First-principles data

Calculations on a neutral vacant B site (VB) in LaCo<sub>4</sub>B (P6/mmm) (boron-rich environment) with r2SCAN meta-GGA yield an unrelaxed formation energy E<sub>f</sub> of 2.08 eV.

Calculations on Sb8Se9S3 (P-1) with r²SCAN+rVV10 yield a bulk modulus of 26 GPa.

With r²SCAN+rVV10, we obtain for NaAg<sub>2</sub>ICl<sub>8</sub> (P2/m) an avg. Bader charge (Na) of 0.89 e, an avg. Bader charge (Ag) of 0.84 e, an avg. Bader charge (I) of 1.18 e and an avg. Bader charge (Cl) of -0.47 e.

With r²SCAN shifted to the HSE06 gap, we obtain for CaNb(PO4)2 (C2/m) a theoretical blueshift of the absorption onset from the bandgap of 0.12 eV, a direct optical absorption onset E<sub>onset</sub> at 10 μm⁻¹ of 3.53 eV, a direct absorption coefficient at 589 nm of 0.00 per μm and an ideal solar cell efficiency for a 0.5 μm thick absorber with direct absorption only of 5.3 %.

With r2SCAN meta-GGA, we obtain for MgHg2 (I4/mmm) an elastic tensor component C<sub>11</sub> of 54.0 GPa, an elastic tensor component C<sub>12</sub> of 44.5 GPa, an elastic tensor component C<sub>13</sub> of 38.1 GPa, an elastic tensor component C<sub>33</sub> of 128 GPa, an elastic tensor component C<sub>44</sub> of 19.0 GPa and an elastic tensor component C<sub>66</sub> of 3.2 GPa.

Calculations on Ca2PdZrO6 (P21/m) with r2SCAN meta-GGA yield a mass density of 5.30 g/cm^3, an energy relative to competing phases of 53 meV atom⁻¹ and a cohesive energy (E<sub>coh</sub>) of 5.69 eV per atom.

Calculations on TaNbAsN (Cm) with WC (remark: doubtful: it includes the strain energy of another functional's geometry) yield a formation energy of -0.83 eV per atom.

Calculations on rock-salt EuSe (Fm-3m) with HSE06+D3 yield an ε(0) of 12.7. When it is measured, the static permittivity is 9.4.

Calculations on P on the As site (PAs) in a sheet of Ni<sub>5</sub>AsTe<sub>2</sub> (on 1 of 4 sublattice sites) with r²SCAN+rVV10+SOC yield a substitution energy E<sub>sub</sub> of -0.74 eV.

Calculations on TaPtAl (I4mm) with r2SCAN meta-GGA yield a n(Ta 5d) per atom summed over filled states of 4.1, a centre of gravity of the occupied Ta 5d states with respect to the Fermi energy of -2.69 eV, a n(Pt 5d) per atom summed over filled states of 9.0, a centre of gravity of the occupied Pt 5d states with respect to the Fermi energy of -4.61 eV, a n(Al 3p) per atom summed over filled states of 2.3 and a centre of gravity of the occupied Al 3p states with respect to the Fermi energy of -4.61 eV.

Calculations on RaMg<sub>2</sub>Bi<sub>2</sub> (P-3m1) with r²SCAN+rVV10 yield an effective mass of conduction electrons within the a–b plane of 0.078 m0 and an effective mass of electrons along the crystallographic c axis of 0.065 m0.

Calculations on AgAlGeSe<sub>3</sub>S (P1) with WC yield an alloy formation enthalpy from the I-4 parent compounds AgAlGeSe<sub>4</sub> and AgAlGeS<sub>4</sub> of 1.881 meV atom⁻¹.

Calculations on K6NpO6 (R-3) with r²SCAN+U yield a local magnetic moment on Np of 1.10 μ_B and a local magnetic moment on O of -0.05 μ_B.

Calculations on Mg<sub>3</sub>Au<sub>6</sub>In (P2<sub>1</sub>/m) with r2SCAN meta-GGA yield an Au-5d N(E<sub>F</sub>) per eV per Au atom of 0.056, an In-5s N(E<sub>F</sub>) per eV per In atom of 0.13 and an In-5p N(E<sub>F</sub>) per eV per In atom of 0.35.

With r2SCAN meta-GGA, we obtain for a (010)-oriented ZrCr<sub>2</sub> surface (Cmcm) a workfunction of 3.77 eV.

Calculations on SrRhZn (P-6m2) with HSE06 hybrid DFT yield an electronic DOS in a window of about ±0.2 eV centered on the Fermi energy of 0.296 states/eV per atom, an average Fermi velocity of 8.704 10⁵ m/s, a polycrystalline shear modulus in the Voigt-Reuss-Hill approximation of 23.71 GPa, an E<sub>Hill</sub> of 62.70 GPa, an elastic tensor component C<sub>11</sub> of 110.8 GPa and an elastic tensor component C<sub>12</sub> of 69.08 GPa.

Calculations on ordered W<sub>0.5</sub>Mo<sub>0.5</sub>Be<sub>2</sub> (P-3m1) with r2SCAN meta-GGA yield a lightness in the CIE L*a*b* color space of 80, a color coordinate a* of 1, a b* of 3 and a colour coordinate C* (CIELAB) of 3.

Calculations on TiTaCr (Imma) with r2SCAN meta-GGA yield a magnitude of C<sub>Q</sub>(Ta) of 971 MHz, a highest Ta NQR frequency of 203 MHz, a principal EFG component V<sub>zz</sub> at the Cr site of 1.00 ×10²¹ V/m², an EFG asymmetry (Cr) of 0.99, a magnitude of C<sub>Q</sub>(Cr) of 3.64 MHz and a highest Cr NQR frequency of 2.09 MHz.

Calculations on orthorhombic perovskite thulium orthoferrite (structure relaxed with r2SCAN+D4) with HSE06 hybrid DFT (remark: on the structure from r²SCAN+D4, of the electrons alone, at long wavelengths) yield a RI of 2.22 and an optical anisotropy Δn of 0.0599.

With r²SCAN+rVV10, we obtain for a (010)-oriented Cu<sub>2</sub>SnTe<sub>3</sub> surface (Imm2) (top layer Te, then Cu) a surface energy γ of 0.44 J/m2.

Calculations on FeCr2O4 (Fd-3m) with BEEF-vdW yield a formation energy of -1.77 eV per atom. When it is measured, the formation enthalpy is -1444.7 kJ/mol (chromite, 298 K).

With AM05, we obtain for NaLi<sub>2</sub>BiBr<sub>6</sub> (R3) a mean atomic volume of 28.5 Å^3/atom.

Calculations on Sr<sub>2</sub>EuPaO<sub>6</sub> (C2/m) with r2SCAN meta-GGA yield a net magnetization of 0.43 T.

With r²SCAN with HSE06 band edges, we obtain for interstitial H in Cu2HfTe2S (C2/m) (in the growth that favours it most) a defect formation energy E^f for a mid-gap Fermi level of 1.97 eV.

With HSE06 hybrid DFT, we obtain for interstitial Zn in CdZn3O4 (Pmn21) (remark: further charges may be stable) a charge-state transition level (+2/+1) referenced to the VBM of 1.89 eV, a charge-state transition level (+2/+1) under the CBM of 0.09 eV, a charge-state transition level (+1/0) referenced to the VBM of 1.96 eV and a charge-state transition level (+1/0) under the CBM of 0.02 eV.

Calculations on InThMo<sub>2</sub>N<sub>5</sub> (P-1) with r2SCAN meta-GGA yield a formation energy of -0.73 eV per atom.

With r²SCAN+rVV10, we obtain for AgInHfS<sub>4</sub> (P2/m) a mean atomic volume of 22.2 Å^3/atom.

With r2SCAN meta-GGA, we obtain for HfMn<sub>6</sub>Co<sub>6</sub> (Immm) a Hf-5d N(E<sub>F</sub>) per eV per Hf atom of 0.57, a Mn-3d N(E<sub>F</sub>) per eV per Mn atom of 0.45 and a Co-3d N(E<sub>F</sub>) per eV per Co atom of 0.58.

Calculations on hexagonal Zr(0001) on top of orthorhombic Ca<sub>2</sub>SnO<sub>4</sub>(010) with r²SCAN+rVV10 with HSE06 band edges (remark: this method failed a lab check: a barrier's change between two metals on one substrate) yield a φ<sub>Bn</sub> of 0.195 eV and a φ<sub>Bp</sub> of 4.28 eV.

Calculations on ScMoO<sub>2</sub> (C2/c) with spin-polarised G0W0 from HSE06 (with r²SCAN+U's spin-orbit coupling added) yield a conduction band edge spin splitting (HSE06+G0W0 with SOC) of 0.00 eV and a separation between the CBM and the lowest empty d state in spin-orbit-corrected one-shot GW starting from HSE06 of 1.06 eV.

With HISS, we obtain for ordered Na<sub>0.5</sub>Li<sub>0.5</sub>O (P-6m2) a lowest optical phonon frequency at Γ (imaginary shown as negative) of 42.57 cm-1.

With r²SCAN+rVV10, we obtain for Cs<sub>2</sub>TeI<sub>2</sub>Cl<sub>4</sub> (I4/mmm) a closest Te–Cl contact distance of 2.56 Å, a closest Te–I contact distance of 2.93 Å and a closest Cs–Cl contact distance of 3.80 Å.